Simulation summary

At the r2SCAN with HSE06 band edges level, Bi3Ti on amorphous SiO2 (remark: a learned potential made the glass; doubtful) shows a hole barrier of 5.175 eV.
According to r2SCAN+U, Rb₃Hg₂NiF₉ in P3̄m1 has an electron mass (in the ab plane) of 0.44 m_e and an electron mass (along c) of 0.51 m_e.
At the HSE06 level, Ca₂LaZn₂Ga₂(112̄0) surface in R3̄m (film thickness 4.4 Å) shows a work function of 3.05 eV.
According to HSE06, Sr₂BiV₃O₁₁(100) surface in P1̄ (O-terminated, with O beneath, from the bulk band edges) has a surface ionization energy of 7.45 eV.
At the r2SCAN+rVV10 shifted to the HSE06 gap level, Tb4OsBr4 in C2/c shows a refractive index at 589 nm (along b) of 3.17, a refractive index at 589 nm (nearly perpendicular to the bc plane) of 3.34 and a refractive index at 589 nm (at 5° from c) of 4.18.
At the r2SCAN level, AgBi2InS5 in C2/m shows a shear modulus of 22 GPa and a Young's modulus of 57 GPa.
According to HSE06, the complex formed by Y replacing Al and an O vacancy in corundum (alumina) (remark: a lower state of Y_Al–v_O(+3) may be missing) has a net spin moment (charge +3) of 1 μB.
According to r2SCAN, NiAsSe in P213 has a plasma frequency of 3.56 eV, a rms Fermi velocity of 3.96 ×10⁵ m/s and a resistivity times mean free path of 16.3 ×10⁻¹⁶ Ω m².